First-principles data

r2SCAN + SOC run on HgCdO2 in R-3m (remark: The undoped crystal's own electrons and holes change the coefficient by 10 μV/K or more up to 10¹⁹ per cm³ at 900 K, and the second set's often at heavier doping and lower temperature too. Those values hang on the gap, and on giving electrons and holes the same relaxation time. r2SCAN usually makes a gap too narrow. HSE06 gives these bands a gap of 1.96 eV) finished: intrinsic S at T = 600 K (DOS scattering model) = -772 μV K⁻¹, intrinsic S at T = 900 K (DOS scattering model) = -509 μV K⁻¹
r2SCAN + SOC run on indium antimonate in P21/c finished: intrinsic S at T = 900 K (DOS scattering model) = -946 μV K⁻¹